Computed values

| Formula | Space group | Theory | Result |
|---|---|---|---|
| Al3InS6 | Cm, no. 8 | DFT-HSE06 | conventional cell volume 515.8 Å³; number of formula units Z 2 |
| Al2PdRh | R-3m, no. 166 | DFT-r2SCAN | cell volume (hexagonal axes, 24 atoms) 329.8 Å³ |
| HgBe2S2Te | P3m1 | DFT-r2SCAN | cell volume (12 atoms) 247.2 Å³ |
| MgPt6Ag | Fm-3m | DFT (LDA) | unit cell volume 477.3 Å³; number of atoms in the cell 32; volume per atom 14.92 Å³ |
| ordered CdS0.5Te0.5 | Pmn21, no. 31 | DFT (LDA) | volume of the unit cell 228.6 Å³; number of atoms in the cell 8 |
| ordered Sn0.5Ge0.5 | Fmmm, no. 69 | DFT-PBEsol | cell volume V 363.8 Å³; number of atoms in the cell 16 |
| InZnZr2 | P4/mmm, no. 123 | DFT-r2SCAN | cell volume (Z = 1) 80.36 Å³; volume per atom 20.09 Å³ |
| CuCN | P6mm | SevenNet-l3i5+D3(BJ) (machine-learned potential) | cell volume V (Z = 1) 47.30 Å³ |